Calculated properties

With r2SCAN+rVV10, we obtain for ScYBa3S6 (R-3c, No. 167) a ⟨q_Bader⟩(Ba) of 1.49 e, a ⟨q_Bader⟩(Y) of 1.99 e, a ⟨q_Bader⟩(Sc) of 1.85 e and a ⟨q_Bader⟩(S) of -1.39 e. With r2SCAN+rVV10, we obtain for CaRaI4 (P2/c, No. 13) a main component Vzz of the EFG tensor at Ra of -8.02 ×10²¹ V/m², a ηQ(Ra) of 0.47, a main component Vzz of the EFG tensor at Ca of 0.96 ×10²¹ V/m², a ηQ(Ca) of 0.88, a size of the Ca NMR quadrupolar coupling CQ of 0.947 MHz and a highest Ca NQR frequency of 0.186 MHz.